First-principles data

compound; space group; system; method; remark; result
orthorhombic Ca2Cu3In; Fmmm, orthorhombic; -; r2SCAN; -; "reflectivity at 450 nm 58 %; reflectivity at 550 nm 62 %; reflectivity at 633 nm 67 %; reflectivity at 650 nm 67 %"
tetragonal ZrNi2Si2; I4/mmm, tetragonal; -; r2SCAN; -; magnetization M 0.0 μB/atom
triclinic AgSO4·H2O; P-1, triclinic; -; r2SCAN; -; "4d-projected electron count per Ag site in the occupied bands 9.4; occupied Ag 4d band center relative to the valence band maximum -2.65 eV; 1s-projected electron count per H site in the occupied bands 0.3; occupied H 1s band center relative to the valence band maximum -7.53 eV; 3p-projected electron count per S site in the occupied bands 1.2; occupied S 3p band center relative to the valence band maximum -6.56 eV"
Sc4BiAs2; P21/m; Sb substituting for Bi, 1 in 4; HSE03; -; density of electronic states g(E) within roughly 0.4 eV on either side of the Fermi level 0.484 states/eV per atom
C22H19NOSe; P1; -; HISS; -; calculated band gap E_g 3.5 eV
orthorhombic CoSn2O5; Cmcm, orthorhombic; -; r²SCAN+U; -; "3d-projected electron count per Co site in the occupied bands 7.2; occupied Co 3d band center relative to the valence band maximum -2.28 eV; 5s-projected electron count per Sn site in the occupied bands 0.6; occupied Sn 5s band center relative to the valence band maximum -7.07 eV; 5p-projected electron count per Sn site in the occupied bands 0.9; occupied Sn 5p band center relative to the valence band maximum -4.48 eV"
monoclinic In3Al2N4As; Cm, monoclinic; -; PET-OMAD-S (machine-learned potential); -; cell volume per atom 16 Å³ per atom
hexagonal La2O3; P-3m1, trigonal; N_O-H_i; r2SCAN; "N_O–H_i(+5) may not be converged; N_O(+4) may not be converged"; pairing energy for N_O⁴⁺ + H_i⁺ ⇌ (N_O–H_i)⁵⁺ (positive if bound) -0.37 eV
hexagonal Ba5Re3O15Cl; P63cm, hexagonal; V_O, Wyckoff 12d, x = 0.13, y = 0.39, z = 0.94; r²SCAN with HSE06 band edges; further charges may be stable; "ZPL for capture of a valence-band hole (initial charge state +1) 2.22 eV; relaxation energy E_rel (hole capture, initial charge +1) 1.29 eV; avg. phonon energy (h⁺ capture at q = +1) 50 meV; lower bound to the Huang-Rhys S factor for hole capture at a centre in charge state +1 26.0; classical barrier for nonradiative hole capture in charge state +1 0.16 eV; vertical emission energy for radiative hole capture by the +1 state 0.92 eV"
Ba3In2P4; C2/c; In on P's site, site 8f at 0.12 0.33 0.03; HSE06; further charges may be stable; "ε(4+/+) − E_v 0.18 eV; E_c − ε(4+/+) 1.64 eV; ε(+/0) − E_v 0.49 eV; donor ionization energy (+/0) 1.33 eV; acceptor ionization energy (0/-) 0.81 eV; E_c − ε(0/-) 1.01 eV"
monoclinic HfO2; -; diffusion of interstitial titanium, net charge +4; HSE06; this method missed its lab check; diffusion barrier along [1 0 1] 2.32 eV
AgInO(SeO4); C2/c; electrons; r²SCAN + SOC; -; "maximum power factor divided by relaxation time at 300 K 2.4 ×10¹⁰ W/(m K² s); maximum power factor divided by relaxation time at 600 K 6.8 ×10¹⁰ W/(m K² s); maximum power factor divided by relaxation time at 900 K 12 ×10¹⁰ W/(m K² s)"
triclinic NaI·2H2O; P-1, triclinic; -; r²SCAN+rVV10; -; "√⟨u_a²⟩ of H at 298 K 0.261 Å; rms displacement of H along the b axis at 298 K 0.275 Å; square root of the c-axis mean-square displacement (MSD) of H at 298 K 0.249 Å; √⟨u_a²⟩ of I at 298 K 0.203 Å; rms displacement of I along the b axis at 298 K 0.183 Å; square root of the c-axis mean-square displacement (MSD) of I at 298 K 0.174 Å"
cubic Fr3IrH6; Fm-3m, cubic; -; r2SCAN; -; CBM effective mass 0.60 mₑ
cubic Ti3Rh; Fm-3m, cubic; -; PBEsol; not the ground state; "density of electronic states g(E) within roughly 0.2 eV on either side of the Fermi level 1.583 states/eV per atom; mean magnitude of the group velocity on the Fermi surface 2.916 10⁵ m/s; spin polarization around the Fermi energy -2.48 %; maximum site-projected spin moment 0.227 Bohr magnetons"
monoclinic Na2MnSe3; C2/m, monoclinic; -; r2SCAN; -; valence-band separation E_v1 − E_v2 within the VBM spin channel 0.00 eV